Calculated properties

When the Mg–vacancy complex (Mg_Ga–V_Ga) in zinc-blende GaAs in F4̄3m is calculated with HSE06 (remark: Mg_Ga–v_Ga can rearrange into a lower defect; v_Ga can rearrange into a lower defect), the binding energy (positive if they attract) (Fermi level at mid-gap) is -0.09 eV and the binding energy (positive if they attract) (Fermi level at the conduction band's bottom) is -0.78 eV.

When Mg on Ga's site next to a vacancy of Ga in wurtzite GaN in P63mc is calculated with HSE06 (remark: Mg_Ga–v_Ga can rearrange into a lower defect), the binding energy (positive if they attract) (Fermi level at mid-gap) is -0.14 eV.

When the Ge–Ge complex (Ge_Y–Ge_Y) in cubic Y₂O₃ in Ia3̄ is calculated with PBE0, the binding energy (positive if they attract) (Ge_Y(+1) + Ge_Y(+1) → Ge_Y–Ge_Y(+2)) is 0.42 eV, the binding energy (positive if they attract) (Ge_Y(-1) + Ge_Y(+1) → Ge_Y–Ge_Y(0)) is 1.07 eV and the binding energy (positive if they attract) (Ge_Y(-1) + Ge_Y(-1) → Ge_Y–Ge_Y(-2)) is 0.13 eV.

We ran HSE06 on the C–C complex (C_O–C_O) in quartz (SiO₂) in P3₂21 (remark: C_O–C_O(-4) may not be converged) and found that its binding energy (positive if they attract) (Fermi level at the conduction band's bottom) is -2.33 eV.